DFT results

compound & symmetry & case & theory & remark & result \\
\hline
orthorhombic scandium oxychloride (ScOCl) & No. 59 & missing O atom & DD-RSH-CAM & - & transition level ε(+2/+1) measured from the VBM 3.73 eV; transition level ε(+2/+1) measured down from the CBM 4.11 eV; transition level ε(+1/0) measured from the VBM 4.86 eV; transition level ε(+1/0) measured down from the CBM 2.98 eV; transition level ε(0/-1) measured from the VBM 6.96 eV; transition level ε(0/-1) measured down from the CBM 0.89 eV \\
tetragonal Ag2InBS4 & No. 82 & Sn at the In position & DD-RSH-CAM & further charges may be stable & transition level ε(+1/-1) measured from the VBM 1.86 eV; transition level ε(+1/-1) measured down from the CBM 0.65 eV \\
monoclinic scandium(III) sulfide (Sc2S3) & No. 12 & S self-interstitial & r²SCAN with HSE06 band edges & - & transition level ε(+2/+1) measured from the VBM 0.17 eV; transition level ε(+2/+1) measured down from the CBM 1.75 eV; transition level ε(+1/0) measured from the VBM 0.28 eV; transition level ε(+1/0) measured down from the CBM 1.63 eV \\
tetragonal CuBS2 & No. 122 & interstitial H atom & r²SCAN with HSE06 band edges & - & transition level ε(+1/-1) measured from the VBM 1.15 eV; transition level ε(+1/-1) measured down from the CBM 1.62 eV \\
β-silicon nitride & - & Mg at the Si position & DD-RSH-CAM & further charges may be stable & transition level ε(0/-1) measured from the VBM 1.45 eV; transition level ε(0/-1) measured down from the CBM 5.47 eV; transition level ε(-1/-2) measured from the VBM 2.27 eV; transition level ε(-1/-2) measured down from the CBM 4.65 eV \\
scheelite strontium tungstate & - & W self-interstitial & HSE06 & - & transition level ε(+1/0) measured from the VBM 4.12 eV; transition level ε(+1/0) measured down from the CBM 1.93 eV \\
monoclinic K3Cd2SbO6 & No. 12 & missing Sb atom & DD-RSH-CAM & - & transition level ε(-4/-5) measured from the VBM 4.52 eV \\
In3AlO6 & R-3 & Sn on In's site & HSE06 & further charges may be stable & transition level ε(+1/0) measured from the VBM 3.31 eV; transition level ε(+1/0) measured down from the CBM 0.03 eV \\
glassy LaSiO (atomic ratio La:Si:O = 18.2:18.2:63.6) & - & interstitial Al atom, mean over sites & r2SCAN & the same calculation in HSE06 failed its lab check; a learned potential made the glass & transition level ε(+3/+2) measured from the VBM 3.47 eV; transition level ε(+2/+1) measured from the VBM 3.06 eV; transition level ε(+3/+1) measured from the VBM 3.26 eV \\
monoclinic gallium oxide & - & Ca–C defect pair (Ca(Ga)–C(O)) & HSE06 & the host may rearrange around C_O–Ca_Ga(+1) & transition level ε(+1/0) measured from the VBM 2.96 eV; transition level ε(+1/0) measured down from the CBM 1.23 eV \\
bixbyite indium oxide & - & C–C defect pair (C(O)–C(O)) & PBE0 & C_O–C_O(+6) may not be converged; a level of C_O–C_O may be missing & transition level ε(+6/+4) measured from the VBM 0.87 eV \\
CdInPS & R3m & Cd vacancy & DD-RSH-CAM & further charges may be stable & transition level ε(+2/-1) measured from the VBM 0.41 eV; transition level ε(+2/-1) measured down from the CBM 1.37 eV; transition level ε(-1/-2) measured from the VBM 1.06 eV; transition level ε(-1/-2) measured down from the CBM 0.72 eV \\